CaWO4 (I41/a) by DFT (PBEsol) -> low-frequency dielectric constant 11.5; vs measured: static permittivity 10 (ceramic, microwave frequency)
cubic KLi₂Sb (No. 225) by DFT (PBEsol) -> low-frequency dielectric constant 16.8
half-Heusler VCoSn (F-43m) by r2SCAN meta-GGA -> low-frequency dielectric constant 44.4
monoclinic CaLa₂PdO₆ (No. 14) by r2SCAN meta-GGA -> low-frequency dielectric constant 19.7